When Li₂ScO₂F (P3̄m1, trigonal) is calculated with LAK, the volume of the unit cell (6 atoms) is 58.49 Å³.
When Co₈Ir₁₅Zn₉ (P3m1, trigonal) is calculated with r²SCAN, the unit cell volume (Z = 1) is 425.9 Å³.
We ran MACE-MPA-0 (machine-learned potential) on MoPd₄ (I4/m, tetragonal) and found that its unit cell volume (10 atoms) is 152.9 Å³ and its volume per atom is 15.29 Å³.
When CrSBr (Pmmn, orthorhombic) is calculated with r2SCAN+rVV10, the unit cell volume is 133.2 Å³ and the number of atoms in the cell is 6.
We ran LDA on NbPt₂Si₃ (Pmc2₁, orthorhombic) and found that its unit cell volume (Z = 2) is 179.0 Å³ and its volume per atom is 14.91 Å³.
We ran GGA-PBEsol on Sr₄H₄Br₃Cl (I4mm, tetragonal) and found that its unit-cell volume is 490.1 Å³ and its number of atoms in the cell is 24.
When Ba₃(PO₄)₂ (R3̄m, rhombohedral) is calculated with r²SCAN, the cell volume V (hexagonal axes, Z = 3) is 574.5 Å³.
We ran HSEsol on NiPdAu₂Sb₈ (I4/mmm, tetragonal) and found that its unit cell volume (24 atoms) is 571.6 Å³ and its volume per atom is 23.81 Å³.